Formula, Symmetry, Case, Theory, Result
SrZn2Al2, I4/mmm, -, r²SCAN, bulk modulus 63 GPa
NSe2, P1, -, r2SCAN+rVV10, highest phonon frequency ω_max 2392 cm⁻¹
KNa2VBr6, R3, -, r2SCAN+U+rVV10, me* (∥ ab) 7.8 m₀; effective electron mass in the c direction 7.4 m₀
Cs3AlP2, P21/c, "(001) surface, Cs-terminated, with Cs, P, Cs, P, Cs, Cs and Al beneath", r2SCAN+rVV10, onset of empty surface states below the bulk CB edge 0.34 eV; direction-averaged surface stress (tensile positive) 0.2 N/m
Ag2ZnSiS4, Pc, Fe on Zn's site, r2SCAN with HSE06 band edges, "E_ZPL (electron capture, initial charge +1) 2.11 eV; relaxation energy for electron capture in charge state +1 0.17 eV; mean phonon energy of the q → q − 1 electron-capture transition with q = +1 50 meV; S (Huang–Rhys, lower bound) for e⁻ capture at q = +1 3.5; classical electron capture barrier ΔEb (initial charge +1) 5.36 eV; emission peak energy for radiative electron capture in charge state +1 1.94 eV"
Y3RhZn2, Cmmm, -, r²SCAN, superconducting energy gap 0.028 meV; London penetration length 68 nm; coherence length ξ 2300 nm; phonon-enhanced Sommerfeld coefficient 11 mJ/(K² mol of formula units); total DOS at the Fermi level (both spins) 0.54 per eV per atom; unscreened plasma energy ħω_pl 3.4 eV
BaSr2CaCl8, Pmmm, -, r2SCAN+rVV10, principal component of the electric field gradient at the barium site 0.75 ×10²¹ V/m²; Ba-site field-gradient asymmetry parameter 0.92; magnitude of CQ(Ba) 4.26 MHz; highest-frequency Ba NQR line 2.41 MHz; principal component of the electric field gradient at the strontium site 0.44 ×10²¹ V/m²; Sr-site field-gradient asymmetry parameter 0.78
Mg2PtZn, Fm-3m, -, r²SCAN, volume 16.1 Å^3/atom
AgCdAlTe3, Cm, -, r2SCAN+rVV10 and r2SCAN, elastic tensor component C44 17.7 GPa; elastic tensor component C55 16.7 GPa; elastic tensor component C66 10.6 GPa; elastic tensor component C15 -2.1 GPa; elastic tensor component C25 -4.9 GPa; elastic tensor component C35 6.3 GPa
InAs(110) [F-43m]/AgInSe2(110) [I-42d] junction, -, -, r2SCAN+rVV10 with HSE06 band edges, valence band offset ΔEv (positive if lower in AgInSe2) 0.477 eV; conduction band offset ΔEc (positive if lower in AgInSe2) -0.115 eV
Y10Ge3Bi3, P-62m, (10-10) surface, r²SCAN, workfunction 3.86 eV
NaCoRhF6, P312, -, r2SCAN+U shifted to the HSE06 gap, long-wavelength refractive index 1.57; high-frequency dielectric constant 2.47; n at 589 nm 1.59; birefringence in the long-wavelength limit 0.067; 589 nm birefringence 0.073; Abbe number 45